First-principles data

With Boltzmann equation in PET-MAD, on a structure that the potential relaxed and DFT didn't, we obtain for SrHfAs2 in R-3m (temperature: 300, grain: 50) a mean phonon thermal conductivity κ_ph at room temperature and 50 nm grain size from the Boltzmann transport equation with a machine-learned interatomic potential of 2.95 W/m-K.